Calculated properties

r²SCAN predicts that LiTiVO5 (C2/c) has a nearest-neighbour V–O distance of 1.70 angstrom, a nearest-neighbour Ti–O distance of 1.89 angstrom and a nearest-neighbour Li–O distance of 1.93 angstrom.
r²SCAN predicts that LaAg2BiO2S2 (P4mm) has a nearest-neighbour Bi–O distance of 2.31 angstrom, a nearest-neighbour La–O distance of 2.40 angstrom and a nearest-neighbour Ag–S distance of 2.63 angstrom.
r2SCAN+rVV10 gives C3H14FInN2O6P2 (P-1) a nearest-neighbour N–H distance of 1.03 angstrom, a nearest-neighbour H–C distance of 1.09 angstrom, a nearest-neighbour H–P distance of 1.40 angstrom, a nearest-neighbour P–O distance of 1.51 angstrom, a nearest-neighbour H–F distance of 1.68 angstrom and a nearest-neighbour In–O distance of 2.09 angstrom.
r2SCAN+U gives RbCa2CeCl8 (P2/m) a nearest-neighbour Ca–Cl distance of 2.71 angstrom, a nearest-neighbour Ce–Cl distance of 2.75 angstrom and a nearest-neighbour Rb–Cl distance of 3.11 angstrom.
r2SCAN+rVV10 gives FrLi2Cl3 (Pbcn) a nearest-neighbour Li–Cl distance of 2.31 angstrom and a nearest-neighbour Fr–Cl distance of 3.55 angstrom.
r2SCAN+rVV10 gives CsKPb2Cl6 (R3) a nearest-neighbour Pb–Cl distance of 2.84 angstrom, a nearest-neighbour K–Cl distance of 3.16 angstrom and a nearest-neighbour Cs–Cl distance of 3.40 angstrom.
r²SCAN predicts that Y2Pd2Pt4B (I4/mmm) has a nearest-neighbour Pt–B distance of 2.11 angstrom, a nearest-neighbour Pd–B distance of 2.22 angstrom and a nearest-neighbour Y–Pd distance of 2.93 angstrom.
r²SCAN predicts that SrMg2CrH8 (P-3m1) has a nearest-neighbour Cr–H distance of 1.67 angstrom, a nearest-neighbour Mg–H distance of 1.90 angstrom and a nearest-neighbour Sr–H distance of 2.68 angstrom.
r²SCAN predicts that Fe7Pt (Im-3m) has a distance between nearest iron atoms of 2.52 angstrom and a nearest-neighbour Fe–Pt distance of 2.52 angstrom.
r²SCAN gives Ba3InGa2O8 (C2/m) a nearest-neighbour Ga–O distance of 1.83 angstrom, a nearest-neighbour In–O distance of 2.14 angstrom and a nearest-neighbour Ba–O distance of 2.55 angstrom.
r²SCAN gives SrSeO4 (Cmce) a nearest-neighbour Se–O distance of 1.64 angstrom and a nearest-neighbour Sr–O distance of 2.52 angstrom.
r²SCAN predicts that TiNi12Si3 (P4/mmm) has a distance between nearest nickel atoms of 2.44 angstrom, a nearest-neighbour Ni–Si distance of 2.44 angstrom and a nearest-neighbour Ti–Ni distance of 2.47 angstrom.
r2SCAN+rVV10 predicts that C4H8Cl2O (C2/c) has a nearest-neighbour C–H distance of 1.08 angstrom, a nearest-neighbour C–O distance of 1.22 angstrom and a nearest-neighbour C–Cl distance of 1.78 angstrom.
r2SCAN+U predicts that NaAc4Co3O12 (Im-3) has a nearest-neighbour Co–O distance of 1.81 angstrom, a nearest-neighbour Na–O distance of 2.13 angstrom and a nearest-neighbour Ac–O distance of 2.78 angstrom.
r2SCAN+rVV10 gives LiCe2Br6 (C2/m) a nearest-neighbour Li–Br distance of 2.50 angstrom and a nearest-neighbour Ce–Br distance of 3.02 angstrom.
r²SCAN predicts that SrRhIrB2 (I-4m2) has a nearest-neighbour Ir–B distance of 2.11 angstrom, a nearest-neighbour Rh–B distance of 2.11 angstrom and a nearest-neighbour Sr–Rh distance of 3.29 angstrom.